Computed values

ScPd2Si2 (I4/mmm) was studied in HISS, where its minimum optical phonon frequency ω_min at the Γ point (imaginary modes negative) equals 81.45 cm⁻¹. CdZn4SeTe4 (Cm) was studied in SevenNet-l3i5 (machine-learned potential), where its cell volume per atom equals 29.6 Å³/atom. Within r²SCAN, a neutral vacancy on the Ba sublattice (VBa) in barium indate (Ima2) (Ba-rich chemical potentials) is found to have a defect formation energy of 8.14 eV. corundum-type Mg4Nb2O9 (at T = 300 K) was studied in r²SCAN, where its median phonon MFP for thermal transport equals 49 nm, its median velocity of the phonons responsible for heat conduction equals 4.1 km/s and its thermal-conductivity-weighted median phonon lifetime equals 11 ps. InPuVCl6 (P-31c) was studied in r2SCAN+U, where its E_form equals -1.81 eV/atom. Sr2AgSi (R3m) was studied in r2SCAN+rVV10, where its cell volume per atom equals 34.3 Å³/atom. MgPb2Hg2Te5 (Imm2) was studied in r²SCAN (remark: doubtful), where its electron band mass equals 0.43 m_e. P-type conduction in C6H4CdN4S2 (P21/m) was studied in HSE06+SOC, where its Seebeck coefficient (1e+18 cm⁻³ doping, 300 K) equals 657 uV/K, its Seebeck coefficient (1e+19 cm⁻³ doping, 300 K) equals 459 uV/K, its Seebeck coefficient (1e+20 cm⁻³ doping, 300 K) equals 267 uV/K and its Seebeck coefficient (1e+21 cm⁻³ doping, 300 K) equals 105 uV/K. iodine (P2/c) (biaxially strained by +2% in the (001) plane, cell otherwise fixed) was studied in rVV10, where its minimum optical phonon frequency ω_min at the Γ point (imaginary modes negative) equals 31.74 cm⁻¹. The Te self-interstitial (Te_i) in Bi2TeO6 (P21/c) (chemical potentials set by the host's decomposition products) was studied in r2SCAN with HSE06 band edges (remark: further charges may be stable), where its defect formation energy at the valence band maximum (q = -2) equals 12.55 eV. Rb3GdBr6 (C2) was studied in r2SCAN+rVV10, where its net magnetization equals 0.70 Bohr magnetons per atom. Within r2SCAN+U, ZnMn2GeO6 (R3) (at T = 300 K) is found to have a lattice thermal conductivity κL in the a direction of 7.5 W m⁻¹ K⁻¹, a lattice thermal conductivity along the b axis of 7.5 W m⁻¹ K⁻¹ and a c-axis lattice thermal conductivity of 4.9 W m⁻¹ K⁻¹. LiAg2CaBr6 (P-1) was studied in HSE, where its magnitude of the largest Ag magnetic moment within atomic spheres equals 0.16 Bohr magnetons and its magnitude of the largest Br magnetic moment within atomic spheres equals 0.13 Bohr magnetons. Within HSE, a (10-10) slab of YbAuSb (≈8 Å thick, Au → Cu substitution at the outermost Au sites) (remark: doubtful) is found to have a computed bandgap of 0.61 eV. TiV2B4 (Immm) was studied in r²SCAN, where its DOS(EF) equals 0.17 per eV per atom. Ga6P2As3Sb (Pmm2) was studied in r²SCAN, where its density equals 5.021 g/cm³, its mean distance to the closest neighbouring atom equals 2.418 Å, its lattice parameter a equals 4.012 Å, its length of lattice vector b equals 12.06 Å, its lattice parameter c equals 5.652 Å and its average of the 4 shortest interatomic distances from the Ga site equals 2.458 Å.